intermetallic CaIr₂Ga₅ [Immm] | r2SCAN | C_abs/V of a small sphere in water (400–700 nm) 17 μm²/μm³ | C_abs/V of a small sphere in water (700–1350 nm) 5.7 μm²/μm³
intermetallic Sr₂Au₅Ga₂ [P4/mmm] | r2SCAN | C_abs/V of a small sphere in water (400–700 nm) 22 μm²/μm³ | C_abs/V of a small sphere in water (700–1350 nm) 3.8 μm²/μm³